Computed values

Calculations on intermetallic YMgAl in No. 74 with AM05 yield a unit cell volume (12 atoms) of 268.5 Å³.

Calculations on Rb3KH4 in Cmmm with PET-OMat-S (machine-learned potential) yield a unit cell volume (16 atoms) of 424.9 Å³ and a volume per atom of 26.56 Å³.

With r²SCAN, we obtain for the lanthanum zirconium nickel germanide LaZrNi2Ge2 in No. 164 a unit cell volume of 110.2 Å³ and a number of atoms in the cell of 6.

Calculations on Cd3Be2Se4Te in Imm2 with GGA-PBEsol yield a unit cell volume (Z = 2) of 476.8 Å³.

With r²SCAN+rVV10, we obtain for the sodium lead bismuth selenide NaPbBiSe3 in No. 44 a unit cell volume of 325.8 Å³ and a number of atoms in the cell of 12.

Calculations on the strontium lithium aluminum selenide SrLi2AlSe4 in No. 23 with SevenNet-0 (machine-learned potential) (remark: doubtful: it relaxed to a cell whose proportions differ from the given one's by over 8%) yield a unit cell volume (Z = 2) of 398.3 Å³.

With r²SCAN+rVV10, we obtain for PdRuSbTe3 in No. 4 a unit cell volume (Z = 2) of 285.7 Å³.

Calculations on intermetallic BaSn5 in No. 191 with r²SCAN yield a unit cell volume of 182.3 Å³ and a number of atoms in the cell of 6.

With GGA-PBEsol, we obtain for the lutetium gallium carbide Lu3GaC in No. 221 a unit cell volume (5 atoms) of 100.6 Å³.

With r²SCAN, we obtain for the palladium aluminum germanide PdAl6Ge2 in No. 189 a unit cell volume (9 atoms) of 150.3 Å³.

With GGA-PBEsol, we obtain for the beryllium osmium silicide BeOsSi in No. 107 a unit cell volume (6 atoms) of 67.38 Å³.

Calculations on AgInGa4Te2S2Se4 in No. 3 with HSE yield a unit cell volume of 375.3 Å³ and a number of formula units Z of 1.

With MACE-MPA-0 (machine-learned potential), we obtain for MgGaPO in Pca21 a unit cell volume of 259.9 Å³ and a number of formula units Z of 4.

Calculations on AlSbO2 in No. 12 with r²SCAN yield a unit cell volume (Z = 2) of 102.6 Å³.

Calculations on intermetallic MgNi3PdAg4 in No. 44 with BEEF-vdW yield a unit cell volume of 280.0 Å³ and a number of atoms in the cell of 18.

With r²SCAN, we obtain for the yttrium copper antimonide Y2Cu2Sb in No. 127 a unit cell volume (Z = 2) of 211.0 Å³.